DFT results

| Crystal | Space group | Method | Remark | Result |
|---|---|---|---|---|
| Ga2AlAsSb2 | P3m1 | LDA | - | unit cell volume (Z = 1) 157.2 Å³; volume per atom 26.20 Å³ |
| PuIn3 | P4/mmm | SevenNet-0 (machine-learned potential) | not the ground state | volume of the unit cell 101.8 Å³; number of formula units Z 1; volume per atom 25.46 Å³ |
| ordered CuS0.5Se0.5 | P3m1 | PET-OMat-S (machine-learned potential) | - | unit cell volume (12 atoms) 222.9 Å³ |
| fluor-topaz (Al2SiO4F2) | - | r2SCAN | - | cell volume (Z = 4) 343.4 Å³ |
| Cs4Mn3ZnF12 | R-3m | PBE+U | - | unit-cell volume (hexagonal axes) 1071 Å³; number of formula units Z 3; volume per atom 17.85 Å³ |
| HfTa3Pt4Si4 | Pm | PET-OMAD-S (machine-learned potential) | - | unit cell volume 181.2 Å³; number of formula units Z 1 |
| tin monoxide (SnO) | Pmn21 | vdW-DF | - | cell volume V 90.70 Å³; number of atoms in the cell 4 |
| hcp tantalum | P63/mmc | optB88-vdW | - | unit cell volume 37.31 Å³; number of atoms in the cell 2 |
| NiSn2 | Fm-3m | PBEsol | - | cell volume (12 atoms) 237.7 Å³ |
| Mg3TeSe2 | Cmc21 | r2SCAN+D3(BJ) | - | volume of the unit cell (24 atoms) 671.9 Å³ |
| SrTiF5 | C2/c | HSE06 | - | cell volume V 466.4 Å³; number of formula units Z 4; volume per atom 16.66 Å³ |
| RbKCaH4 | I4mm | r2SCAN | - | cell volume V (14 atoms) 285.6 Å³ |
| Ba4PbHf5O15 | P4/mmm | r2SCAN | - | cell volume (25 atoms) 358.5 Å³ |
| K2CuO2 | Ibam | r2SCAN | - | unit-cell volume 332.4 Å³; number of formula units Z 4 |
| Ti2Se5 | R-3m | r2SCAN+rVV10 | - | unit cell volume (hexagonal axes, 21 atoms) 461.4 Å³ |
| magnesium cyanamide (MgCN2) | I-4m2 | PET-OMat-S (machine-learned potential) | - | cell volume (8 atoms) 114.4 Å³ |
| CuAu-I ordered InGaAs2 | - | r2SCAN | - | cell volume 102.1 Å³; number of formula units Z 1; volume per atom 25.53 Å³ |
| SrPtWO6 | P312 | MACE-MPA-0 (machine-learned potential) | - | unit-cell volume (9 atoms) 133.1 Å³ |
| Ge3SSeTe | P3m1 | PET-OMat-S (machine-learned potential) | - | unit cell volume 146.6 Å³; number of formula units Z 1 |
| AuAg4In | C2/m | r2SCAN | - | unit cell volume 216.0 Å³; number of atoms in the cell 12 |
| ZrGeO4 | I41/a | PBEsol | - | conventional cell volume 249.7 Å³; number of atoms in the cell 24 |
| SnGe2O6 | C222 | PBEsol | - | unit cell volume (18 atoms) 329.6 Å³ |
| CaSrTi2O6 | P4mm | PBE | - | volume of the conventional unit cell 121.8 Å³; number of atoms in the cell 10 |
| In7N3Sb4 | R3 | PET-OMat-S (machine-learned potential) | - | unit cell volume (hexagonal axes, Z = 3) 1069 Å³; volume per atom 25.44 Å³ |